Al1 Fe2 Ga1 (Pmmm, #47)
functional: PBEsol+DMFT at 600 K with a fixed double counting
smaller of the magnetic-ion shares of the valence and conduction band edge states in DMFT, taken as 0 when no gap exists or a wide band sets it: 0.00 %
DMFT average long-lived local moment per Fe atom: 1.54 Bohr magnetons

Cr1 Nb12 O9 (I4mm, #107), double counting: following, bands: pbesol, kelvin: 600
functional: PBEsol+DMFT at 600 K
smaller of the magnetic-ion shares of the valence and conduction band edge states in DMFT, taken as 0 when no gap exists or a wide band sets it: 0.00 %